DFT results

1. BeHg2ZnTe4 (P-4m2): PBEsol directionally averaged hole effective mass (harmonic mean) 0.091 m_e, polycrystalline shear modulus in the Voigt-Reuss-Hill approximation 20.02 GPa, modulus of elasticity (Hill average) 52.74 GPa, single-crystal elastic constant C11 77.81 GPa, single-crystal elastic constant C12 25.46 GPa